DFT results

We ran r2SCAN on monoclinic Hf3N4 (space group C2/m) and found that its lowest Γ-point phonon frequency excluding acoustic modes (imaginary reported as negative) is 87.22 cm-1, its average κ_L at 300 K is 13.89 W/(m K) and its directionally averaged lattice thermal conductivity at 300 K without isotope scattering is 13.98 W/(m K).

We ran r2SCAN on hexagonal YAgO2 (space group P63/mmc) (at 16 GPa) and found that its lowest Γ-point phonon frequency excluding acoustic modes (imaginary reported as negative) is -30.42 cm-1, its ⟨ε_∞⟩ is 4.877, its isotropically averaged refractive index n(λ → ∞) is 2.208 and its refractive index difference n_e − n_o is -0.108.

When orthorhombic Rh4GaAlSn2 (space group Pmmm) (on the lattice of Co4GaAlSn2) is calculated with HSE06, the lowest Γ-point phonon frequency excluding acoustic modes (imaginary reported as negative) is -68.99 cm-1.

When Ti2Ta2Ru (space group I4/mmm) is calculated with r2SCAN, the lowest Γ-point phonon frequency excluding acoustic modes (imaginary reported as negative) is 90.49 cm-1.

When ScLiSe2 (space group P-3m1) is calculated with PBEsol, the lowest Γ-point phonon frequency excluding acoustic modes (imaginary reported as negative) is 130.1 cm-1, the ⟨ε_∞⟩ is 9.027, the average κ_L at 300 K is 4.492 W/(m K), the basal-plane (⊥ c) lattice thermal conductivity at T = 300 K is 5.631 W/(m K), the lattice thermal conductivity parallel to c (300 K) is 2.213 W/(m K) and the directionally averaged lattice thermal conductivity at 300 K without isotope scattering is 4.587 W/(m K).

When cubic Ti6ZnAl (space group Pm-3) is calculated with HSEsol, the lowest Γ-point phonon frequency excluding acoustic modes (imaginary reported as negative) is 158.1 cm-1.

We ran PBEsol on monoclinic K2AcSbTe4 (space group P2/m) and found that its lowest Γ-point phonon frequency excluding acoustic modes (imaginary reported as negative) is 33.79 cm-1, its ⟨ε_∞⟩ is 8.658 and its isotropically averaged refractive index n(λ → ∞) is 2.942.

We ran HSE12s on PtRh3 (space group Pm-3m) and found that its lowest Γ-point phonon frequency excluding acoustic modes (imaginary reported as negative) is 163.7 cm-1.

We ran PBEsol on tetragonal Ta8AlGaGe2 (space group P422) (+2.4% biaxial strain in the (001) plane, other dimensions held) and found that its lowest Γ-point phonon frequency excluding acoustic modes (imaginary reported as negative) is 84.09 cm-1.

We ran HSE06 on cubic MgYAuGa (space group F-43m) (-1% uniaxial strain along [110]) and found that its lowest Γ-point phonon frequency excluding acoustic modes (imaginary reported as negative) is 81.02 cm-1.

We ran r2SCAN on monoclinic Ir2Ag5 (space group C2/m) and found that its lowest Γ-point phonon frequency excluding acoustic modes (imaginary reported as negative) is 70.73 cm-1.

We ran r2SCAN on monoclinic BaGeAs2O8 (space group C2/m) (+0.5% biaxial strain in the (001) plane) and found that its lowest Γ-point phonon frequency excluding acoustic modes (imaginary reported as negative) is 63.86 cm-1.